Computed values

When Na$_3$Dy$_2$SbTe$_6$ (C2/m) is calculated with r2SCAN+rVV10 shifted to the HSE06 gap (remark: 4f levels left out), the calculated onset above band gap is 0.12 eV, the onset of direct absorption at 10 per μm is 2.47 eV, the direct absorption at 589 nm is 0.00 per μm and the efficiency of an ideal solar cell 0.5 μm thick by direct absorption is 13.5 %.

When Cd4TeSe2S (I-42m) is calculated with r2SCAN+rVV10 shifted to the HSE06 gap, the calculated onset above band gap is 0.07 eV, the onset of direct absorption at 10 per μm is 2.94 eV, the direct absorption at 589 nm is 5.1 per μm and the efficiency of an ideal solar cell 0.5 μm thick by direct absorption is 28.6 %.

When Ca$_4$BiSbS (Cmcm) is calculated with r2SCAN+rVV10 shifted to the HSE06 gap, the calculated onset above band gap is 0.37 eV, the onset of direct absorption at 10 per μm is 2.02 eV, the direct absorption at 589 nm is 13 per μm and the efficiency of an ideal solar cell 0.5 μm thick by direct absorption is 21.3 %.

When AgAlSnTe$_4$ (I$\bar{4}$) is calculated with r2SCAN+rVV10 shifted to the HSE06 gap, the calculated onset above band gap is 0.46 eV, the onset of direct absorption at 10 per μm is 1.98 eV, the direct absorption at 589 nm is 24 per μm and the efficiency of an ideal solar cell 0.5 μm thick by direct absorption is 19.2 %.

We ran r2SCAN shifted to the HSE06 gap on Ba3Cu2PuO9 (C2/m) and found that its calculated onset above band gap is 0.00 eV, its onset of direct absorption at 10 per μm is 1.93 eV, its direct absorption at 589 nm is 25 per μm and its efficiency of an ideal solar cell 0.5 μm thick by direct absorption is 24.7 %.

We ran r2SCAN shifted to the HSE06 gap on TlSr$_2$OsO$_6$ (P1) and found that its calculated onset above band gap is 0.10 eV, its onset of direct absorption at 10 per μm is 1.10 eV, its direct absorption at 589 nm is 34 per μm and its efficiency of an ideal solar cell 0.5 μm thick by direct absorption is 27.5 %.

When LaCuMgSe$_3$ (P2$_1$/m) is calculated with r2SCAN shifted to the HSE06 gap, the calculated onset above band gap is 0.50 eV, the onset of direct absorption at 10 per μm is 3.12 eV, the direct absorption at 589 nm is 1.8 per μm and the efficiency of an ideal solar cell 0.5 μm thick by direct absorption is 18.3 %.

We ran r2SCAN shifted to the HSE06 gap + spin-orbit coupling on Sr$_4$PbTe$_5$ (I4/mmm) and found that its calculated onset above band gap is 0.00 eV, its onset of direct absorption at 10 per μm is 1.75 eV, its direct absorption at 589 nm is 39 per μm and its efficiency of an ideal solar cell 0.5 μm thick by direct absorption is 33.2 %.

We ran r2SCAN shifted to the HSE06 gap on Ce$_2$AsON (P3m1) and found that its calculated onset above band gap is 0.18 eV, its onset of direct absorption at 10 per μm is 1.39 eV, its direct absorption at 589 nm is 49 per μm and its efficiency of an ideal solar cell 0.5 μm thick by direct absorption is 26.6 %.

We ran r2SCAN+rVV10 shifted to the HSE06 gap on Ba$_6$RhAs$_2$Br$_3$ (C2/m) and found that its calculated onset above band gap is 0.02 eV, its onset of direct absorption at 10 per μm is 2.16 eV, its direct absorption at 589 nm is 5.0 per μm and its efficiency of an ideal solar cell 0.5 μm thick by direct absorption is 22.1 %.

When Li$_3$LaAs$_2$ (P$\bar{3}$m1) is calculated with r2SCAN shifted to the HSE06 gap, the calculated onset above band gap is 0.52 eV, the onset of direct absorption at 10 per μm is 1.65 eV, the direct absorption at 589 nm is 21 per μm and the efficiency of an ideal solar cell 0.5 μm thick by direct absorption is 17.3 %.

When KGaGe (P$\bar{6}$m2) is calculated with r2SCAN shifted to the HSE06 gap, the calculated onset above band gap is 0.49 eV, the onset of direct absorption at 10 per μm is 1.09 eV, the direct absorption at 589 nm is 40 per μm and the efficiency of an ideal solar cell 0.5 μm thick by direct absorption is 10.0 %.

We ran r2SCAN shifted to the HSE06 gap on AgRuCl$_6$ (R$\bar{3}$) and found that its calculated onset above band gap is 0.04 eV, its onset of direct absorption at 10 per μm is 1.20 eV, its direct absorption at 589 nm is 25 per μm and its efficiency of an ideal solar cell 0.5 μm thick by direct absorption is 30.5 %.

We ran r2SCAN shifted to the HSE06 gap on YAgSe2 (P-421m) and found that its calculated onset above band gap is 0.53 eV, its onset of direct absorption at 10 per μm is 3.03 eV, its direct absorption at 589 nm is 0.0078 per μm and its efficiency of an ideal solar cell 0.5 μm thick by direct absorption is 11.0 %.

When Ag(O$_2$)F (Cmcm) is calculated with r2SCAN+rVV10 shifted to the HSE06 gap, the calculated onset above band gap is 0.06 eV, the onset of direct absorption at 10 per μm is 2.42 eV, the direct absorption at 589 nm is 0.00 per μm and the efficiency of an ideal solar cell 0.5 μm thick by direct absorption is 14.6 %.

We ran r2SCAN+rVV10 shifted to the HSE06 gap on Rb$_2$PdP$_2$ (Cmcm) and found that its calculated onset above band gap is 0.58 eV, its onset of direct absorption at 10 per μm is 2.40 eV, its direct absorption at 589 nm is 0.10 per μm and its efficiency of an ideal solar cell 0.5 μm thick by direct absorption is 12.4 %.